Computed values

formula, symmetry, functional, result
Zn4Cd2STe2Se3, Cm, r2SCAN meta-GGA, conventional cell volume 625.1 Å³; number of atoms in the cell 24; volume per atom 26.05 Å³
Sn4Pb4CuAu, C2, DFT (PBE), conventional cell volume 548.3 Å³; number of formula units Z 2
Mg4Ni3Si4, Pm, r2SCAN meta-GGA, conventional cell volume 168.2 Å³; number of atoms in the cell 11
ZnCr3, Pm-3n, r2SCAN meta-GGA, conventional cell volume 113.0 Å³; number of atoms in the cell 8
InTa6Sb, Pm-3, r2SCAN meta-GGA, conventional cell volume (8 atoms) 147.8 Å³
PtHf3Se8, C2/m, HSE06+D3, conventional cell volume (Z = 2) 594.9 Å³; volume per atom 24.79 Å³
V2Ti, Cmmm, BEEF-vdW, conventional cell volume 176.4 Å³; number of formula units Z 4
Rh3Ca2O8, C2/m, r2SCAN meta-GGA, conventional cell volume (Z = 2) 328.9 Å³
LiEu3N2, P-6m2, r2SCAN meta-GGA, conventional cell volume (6 atoms) 134.1 Å³
PbSrSe2, R-3m, r2SCANh, conventional cell volume (hexagonal axes) 362.4 Å³; number of formula units Z 3
In9Mg2Sr, P4/mmm, r2SCAN meta-GGA, conventional cell volume (12 atoms) 306.6 Å³; volume per atom 25.55 Å³
Co6Si2B, Imm2, r2SCAN meta-GGA, conventional cell volume (36 atoms) 361.1 Å³
RhCrV, P4/nmm, r2SCAN meta-GGA, conventional cell volume 79.92 Å³; number of atoms in the cell 6
Ta4IrCu3, Pmmm, r2SCAN meta-GGA, conventional cell volume 120.3 Å³; number of atoms in the cell 8
Sn2ZnY, P4/nmm, r2SCAN meta-GGA, conventional cell volume 185.9 Å³; number of formula units Z 2
BaN2, I4/mmm, HSE12, conventional cell volume (6 atoms) 110.1 Å³